DFT results

Compound & Symmetry & Case & Functional & Remark & Result \\
\hline
Ba$_2$Al$_2$S$_5$ (barium aluminum sulfide) & C2/c & - & r2SCAN+rVV10 & - & hole mass (at 7° from a) 2.0 m_e; hole mass (along b) 2.0 m_e; hole mass (at 7° from the normal to the ab plane) 7.4 m_e \\
Cu2ZnSiSe3Te & Cm & Mg substituting for Cu, 1 in 8 & HSE06 & - & computed widest gap near the Fermi level 1.141 eV; computed gap between filled and empty levels 0.000 eV \\
MnZnSb (manganese zinc antimonide) & P2$_1$/m & - & r2SCAN with spin–orbit coupling & - & magnetic anisotropy constant 0.31 MJ/m³; magnetic anisotropy energy 0.11 meV per magnetic atom \\
C$_4$H$_8$O$_8$V & Aea2 & - & r2SCAN+U+rVV10 & - & electrons per atom (filled shells, V 3d) 3.0; band centre from the valence band top (filled shells, V 3d) -2.86 eV; electrons per atom (filled shells, H 1s) 0.5; band centre from the valence band top (filled shells, H 1s) -6.84 eV; electrons per atom (filled shells, C 2p) 2.2; band centre from the valence band top (filled shells, C 2p) -6.56 eV \\
V$_4$As$_2$CN & P-3m1 & - & HSE06 & - & volume 11 Å³ per atom \\
intermetallic MgAgAu$_2$ & I4/mmm & - & PBEsol with spin–orbit coupling & - & superconducting temperature at other mu star (0.10) 0.00 K; superconducting temperature at other mu star (0.16) 0.00 K \\
Pd$_5$Se$_2$ (palladium selenide) & C2/c & (2 0 -1)-oriented surface & r2SCAN & - & surface energy 0.7 J/m² \\
BaAlNiGe$_2$ (barium aluminum nickel germanide) & F222 & - & PBEsol+DMFT & - & largest lasting moment of a d shell in the paramagnet 0.052 μB; largest instantaneous moment of a d shell 0.978 μB; mass enhancement of the quasiparticles 1.161 \\
Zr$_6$PtAs$_2$ (zirconium platinum arsenide) & P-62m & - & r2SCAN & - & shear modulus 69.8 GPa; Young's modulus 178 GPa; Poisson ratio 0.28; density 8.15 g/cm³; hydrostatic bulk modulus 134 GPa; universal anisotropy index 0.11 \\
Al$_2$Se$_2$S & Imm2 & - & r2SCAN+rVV10 & - & hole mass (along a) 0.51 m_e; hole mass (along c) 3.3 m_e; hole mass (along b) 5.1 m_e \\
CsRe$_3$O$_6$F$_{10}$ & P-1 & - & r2SCAN & - & electron density of states mass 16 m_e; effective density of conduction states at 300 K 1.7e+21 per cm³; distance to the next conduction band 0.03 eV; hole density of states mass 18 m_e; effective density of valence states at 300 K 1.9e+21 per cm³; distance to the next valence band 0.05 eV \\
AlRuO$_4$ (aluminum ruthenium oxide) & P2$_1$/c & - & r2SCAN & - & elastic constant (C11) 365 GPa; elastic constant (C12) 193 GPa; elastic constant (C13) 135 GPa; elastic constant (C22) 301 GPa; elastic constant (C23) 183 GPa; elastic constant (C33) 442 GPa \\
Ga$_3$GeCN$_3$ & Pm & P = 1.5 GPa & PBEsol & - & computed band gap 2.1 eV \\
CuInS2 & - & (010) film, about 8 Å thick (on the ordered crystal's own axes), with Se for the outermost S & HSE06 & - & electron affinity 4.0 eV \\
Ba4Zr3TiO12 & P4/mmm & Ti 2p3/2 core level & HSE06 & - & binding energy from the valence band top 455.70 eV \\
intermetallic CaAl$_2$La & Fm-3m & - & BLYP & without LO-TO splitting & top optical phonon 187 cm⁻¹ \\
monolayer WSe2 on Mo(100) & - & - & r2SCAN+rVV10 & - & unrelaxed work of separation 1.496 J/m²; spacing 2.406 Å; work function of the contact 3.918 eV; change of vacuum level on adding the sheet 0.185 eV \\
K$_2$ZrSnTe$_4$ (potassium zirconium tin telluride) & P2/m & - & r2SCAN+rVV10 & - & volume 34 Å³ per atom \\
intermetallic Sc$_2$Co$_2$Zn & C2/c & - & r2SCAN & - & mean Bader basin volume (Sc) 11.5 Å³; mean Bader basin volume (Co) 18.9 Å³; mean Bader basin volume (Zn) 17.8 Å³ \\
Lu$_2$V$_2$O$_7$ (lutetium vanadium oxide) & P1 & - & r2SCAN+U & - & mean electron mass 7.70 electron masses \\
intermetallic W$_2$Co$_9$Ni & P4/mmm & - & r2SCAN & - & bulk modulus 258 GPa \\
MgFe$_2$SbO$_6$ & P1 & - & r2SCAN+U & - & energy of formation -1.9 eV per atom \\
TiV$_2$O$_4$(OH)$_2$ & P2$_1$/c & - & r2SCAN+U & - & density 3.77 g/cm³ \\
ZrMoN$_2$ (zirconium molybdenum nitride) & Amm2 & - & r2SCAN & - & density of states within about 0.2 eV of the Fermi level 0.254 states/eV per atom \\
Sc$_2$Pt$_4$Si$_3$ (scandium platinum silicide) & Cmce & - & r2SCAN & - & mean interband ε2 from 800 to 2500 nm 32 \\
amorphous Ta$_{0.51}$Ga$_{0.49}$O$_{2.01}$ & - & - & r2SCAN with HSE06's shift & a learned potential made the glass & computed Tauc gap 4.791 eV; refractive index at 633 nm 1.966 \\
MgPb$_3$SeTe$_3$ & R3m & - & HSE06 & - & computed smallest direct gap 1.601 eV \\
Pr$_4$Mg$_5$Ge$_6$ (praseodymium magnesium germanide) & Cmc2$_1$ & - & r2SCAN & - & states at the Fermi level 0.088 per eV per atom \\
La$_4$Ir$_2$Cl (lanthanum iridium chloride) & R-3m & - & r2SCAN+D4 & - & computed band gap 0.0 eV \\
La$_2$BiO$_5$ (lanthanum bismuth oxide) & P2$_1$/c & - & r2SCAN & - & electrons per atom (filled shells, Bi 6p) 1.3; band centre from the Fermi level (filled shells, Bi 6p) -4.48 eV; electrons per atom (filled shells, O 2p) 4.8; band centre from the Fermi level (filled shells, O 2p) -2.67 eV \\
C$_{16}$H$_{12}$MnN$_8$ & C2/c & - & r2SCAN+rVV10 & - & elastic constant (C46) 0.0 GPa \\
Ni(O$_2$)$_2$F$_2$ & Pca2$_1$ & - & r2SCAN+rVV10 & - & hole mass (along c) 24 m_e; hole mass (along b) 38 m_e \\